Simulation summary

With RS-DDH, we obtain for monoclinic BiSbSTe2 (space group Cm) (under uniaxial strain of -1% in the [010] direction) a calculated band gap of 0.66 eV.